Calculations on trigonal Mo-Cu-Al compound Mo2CuAl9 in P312 with PET-MAD-S 1.6 (machine-learned potential) yield a G_VRH of 68.48 GPa, an E_VRH of 171.3 GPa, a stiffness matrix element C11 of 175.4 GPa, a stiffness matrix element C12 of 81.01 GPa, a stiffness matrix element C13 of 66.45 GPa and a stiffness matrix element C33 of 265.0 GPa.
With PET-MAD-S 1.6 (machine-learned potential), we obtain for tetragonal Ta-Mo-Nb-W compound TaMoNb4W6 in I4/mmm a G_VRH of 67.12 GPa, an E_VRH of 178.7 GPa, a largest normal-mode wavenumber at the simulation cell's Brillouin-zone center of 217.7 1/cm, a mixing energy relative to TaNb2W3 and MoNb2W3 in the P4/mmm structure of -1.607 meV atom⁻¹, a Poisson's ratio (Hill) of 0.331 and a v_L (polycrystal) of 4.288 km s⁻¹.